Crystal, Symmetry, Method, Remark, Result
Sr2LaBiO6, P21/c, r2SCAN meta-GGA, -, total magnetic moment 0.00 μB/formula unit
NaCaHgBi, "F-43m, cubic", r2SCAN+rVV10, -, magnetic moment 0.00 μB/formula unit
Cu4TiTe4, "I-42m, tetragonal", r2SCAN meta-GGA, -, total magnetic moment 0.00 μB per formula unit
Ba3BiFe2O8, "P-3m1, trigonal", r2SCAN+U, -, net magnetisation 0.00 μB per formula unit
PbBi7O8Cl8, "P4mm, tetragonal", HSE06+D3, -, net moment per formula unit 0.00 μB
Ta2MoO7, P4/mmm, r2SCAN+U+rVV10, -, magnetic moment per formula unit 0.00 μB
TiAl31Bi16Sb16, C2, HSEsol, the magnetic order is undecided, total spin moment 1.00 μB/formula unit
LaUO4, "R-3m, rhombohedral", r2SCAN meta-GGA, -, total magnetization per formula unit 0.00 μ_B
Pd7PtAu4, "P-1, triclinic", r2SCAN meta-GGA, -, net moment 1.30 μB/formula unit
B11C3N10, "P-6m2, hexagonal", r2SCAN meta-GGA, -, magnetic moment 0.00 μB per formula unit
Pd2Ni3, "C2/m, monoclinic", DFT (PBEsol), another spin order may be lower, magnetic moment 2.68 μB/formula unit
TaGe9, "P21/c, monoclinic", r2SCAN meta-GGA, -, magnetic moment per formula unit 0.00 μB